First-principles data

At the DFT (PBE) level, Au5Bi [R32, no. 155] shows a unit cell volume (hexagonal axes) of 361.3 Å³, a number of atoms in the cell of 18 and a volume per atom of 20.07 Å³. At the r²SCAN+rVV10 level, Bi2S3Se2Sn2 [Pnma, no. 62] shows a unit cell volume (36 atoms) of 948.2 Å³ and a volume per atom of 26.34 Å³. According to DFT (r2SCAN), Li2Se2SnTe2Zn [C2, no. 5] has a unit cell volume of 442.1 Å³, a number of atoms in the cell of 16 and a volume per atom of 27.63 Å³. According to DFT (r2SCAN), PPdRu [F-43m, no. 216] has a unit cell volume of 172.0 Å³ and a number of atoms in the cell of 12. According to DFT (PBEsol), SrCa2N2 [P-3m1] has a unit cell volume (5 atoms) of 90.32 Å³. According to PET-OMat-S (machine-learned potential), CrCuKN2 [P-4m2, no. 115] has a unit cell volume of 77.19 Å³ and a number of atoms in the cell of 5. According to DFT (r2SCAN), Ge7Sc3 [Cmmm, no. 65] has a unit cell volume (Z = 2) of 363.0 Å³ and a volume per atom of 18.15 Å³. According to MS0, NSiZr2 [R-3m, no. 166] has a unit cell volume (hexagonal axes) of 187.2 Å³, a number of formula units Z of 3 and a volume per atom of 15.60 Å³. According to r²SCAN+rVV10, CrS4Tl3 [I-43m, no. 217] has a unit cell volume of 411.0 Å³ and a number of atoms in the cell of 16. At the DFT (PBEsol) level, W2Zr3 [I4/mmm, no. 139] shows a unit cell volume (10 atoms) of 190.7 Å³. At the DFT (PBEsol) level, zinc-blende ZnSe [F-43m, no. 216] shows a unit cell volume of 179.2 Å³ and a number of atoms in the cell of 8. According to DFT (r2SCAN), BaTiO3 [P63/mmc] has a unit cell volume (20 atoms) of 271.8 Å³ and a volume per atom of 13.59 Å³.